- GaIr$_2$Ba$_2$ [#15]: r²SCAN electrons per atom (filled shells, Ba 5p) 5.9, band centre from the Fermi level (filled shells, Ba 5p) -13.54 eV, electrons per atom (filled shells, Ir 5d) 8.4, band centre from the Fermi level (filled shells, Ir 5d) -2.10 eV, electrons per atom (filled shells, Ga 4s) 1.5, band centre from the Fermi level (filled shells, Ga 4s) -6.41 eV
- AlBa$_6$Sb$_2$ [#189]: r2SCAN+rVV10 electrons per atom (filled shells, Sb 5p) 4.9, band centre from the Fermi level (filled shells, Sb 5p) -2.39 eV
- SnEuF$_7$ [#14]: r²SCAN electrons per atom (filled shells, Sn 5p) 0.7, band centre from the valence band top (filled shells, Sn 5p) -4.33 eV, electrons per atom (filled shells, F 2p) 5.6, band centre from the valence band top (filled shells, F 2p) -2.55 eV
- PtNi [#26]: r²SCAN electrons per atom (filled shells, Ni 3d) 8.7, band centre from the Fermi level (filled shells, Ni 3d) -2.17 eV, electrons per atom (filled shells, Pt 5d) 9.0, band centre from the Fermi level (filled shells, Pt 5d) -3.66 eV